[DFT-r2SCAN] Hf2Pd9Cu intermetallic (space group P4/mmm): resistivity × MFP, worst axis = 33.7 ×10⁻¹⁶ Ω m²
[DFT-r2SCAN] GeLaNNi2 (space group Cmcm): resistivity × MFP, worst axis = 22.6 ×10⁻¹⁶ Ω m²
[DFT-r2SCAN] ZrRhIn intermetallic (space group Pnma): resistivity × MFP, worst axis = 28.7 ×10⁻¹⁶ Ω m²
[DFT-r2SCAN] Y2Pt4CuP3 (space group P-4m2): resistivity × MFP, worst axis = 36.6 ×10⁻¹⁶ Ω m²
[DFT-r2SCAN] TiPd8Sb2 (titanium palladium antimonide) (space group Immm): resistivity × MFP, worst axis = 44.6 ×10⁻¹⁶ Ω m²
[DFT-r2SCAN] Ag5In2Sn2 intermetallic (space group P-1): resistivity × MFP, worst axis = 21.3 ×10⁻¹⁶ Ω m²
[DFT-r2SCAN] Y2Au3Sn2 intermetallic (space group R-3m): resistivity × MFP, worst axis = 39.2 ×10⁻¹⁶ Ω m²
[DFT-r2SCAN] NdIr5 intermetallic (space group P6/mmm): resistivity × MFP, worst axis = 9.06 ×10⁻¹⁶ Ω m²
[r2SCAN+rVV10] Mg6SnBi2 intermetallic (space group Immm): resistivity × MFP, worst axis = 41.5 ×10⁻¹⁶ Ω m²
[DFT-r2SCAN] Y3Zn2Ge4 (space group C2/m): resistivity × MFP, worst axis = 44.2 ×10⁻¹⁶ Ω m²
[DFT-r2SCAN] CaAg4Ga2 intermetallic (space group P4_2/mnm): resistivity × MFP, worst axis = 15.2 ×10⁻¹⁶ Ω m²
[DFT-r2SCAN] Y2RhAl4Ge2 (yttrium rhodium aluminum germanide) (space group I4/mmm): resistivity × MFP, worst axis = 72.1 ×10⁻¹⁶ Ω m²
[DFT-r2SCAN] Zr2Rh3Au (space group P-3m1): resistivity × MFP, worst axis = 24.8 ×10⁻¹⁶ Ω m²
[DFT-r2SCAN] Sr3In2Al2 intermetallic (space group Immm): resistivity × MFP, worst axis = 75.1 ×10⁻¹⁶ Ω m²
[DFT-r2SCAN] Mg8PdIn2 (space group Immm): resistivity × MFP, worst axis = 15.7 ×10⁻¹⁶ Ω m²
[DFT-r2SCAN] NbNi4 intermetallic (space group Imma): resistivity × MFP, worst axis = 50.5 ×10⁻¹⁶ Ω m²
[DFT-r2SCAN] CaLa12In3 (space group P4/mmm): resistivity × MFP, worst axis = 35.5 ×10⁻¹⁶ Ω m², degree of spin polarization of the current = -5 %
[DFT-r2SCAN] ScAuSi (space group P21/m): resistivity × MFP, worst axis = 119 ×10⁻¹⁶ Ω m²
[DFT-r2SCAN] Ta2Ni9Al intermetallic (space group P4/mmm): resistivity × MFP, worst axis = 46.5 ×10⁻¹⁶ Ω m²
[DFT-r2SCAN] Pd2Pt6Ga intermetallic (space group P4_2/mnm): resistivity × MFP, worst axis = 10.2 ×10⁻¹⁶ Ω m²
[DFT-r2SCAN] Ba2Rh2Sn intermetallic (space group C2/c): resistivity × MFP, worst axis = 49.7 ×10⁻¹⁶ Ω m²
[DFT-r2SCAN] CuAg8In2 intermetallic (space group C2/m): resistivity × MFP, worst axis = 12.2 ×10⁻¹⁶ Ω m²
[DFT-r2SCAN] Ag5In2 intermetallic (space group Cccm): resistivity × MFP, worst axis = 12.5 ×10⁻¹⁶ Ω m²
[DFT-r2SCAN] CaNb3Se6 (space group P63/mcm): resistivity × MFP, worst axis = 120 ×10⁻¹⁶ Ω m²